formula, symmetry, functional, onset of direct absorption at 10 per μm [eV], direct absorption at 589 nm [per μm], efficiency of an ideal solar cell 0.5 μm thick by direct absorption [%]
Li₆O(AsO₄)Br, F4̄3m, r2SCAN shifted to the HSE06 gap, 7.03, 0.00, 0.0